Simulation summary

Formula	Symmetry	System	Theory	Calculated energy gap [eV]
YAlPAs	Cc, monoclinic	-	rev-vdW-DF2	0.00
rocksalt ZrC	Fm3̄m, cubic	uniaxially strained by -2% along [111]	DFT-LDA	0.00
Y2Cu3Zn2	C2/m	-	r2SCAN meta-GGA	0.00
barium magnesium neptunium sulfide Ba₂MgNpS₅	Cmc2₁, orthorhombic	-	HSE06 hybrid DFT	2.58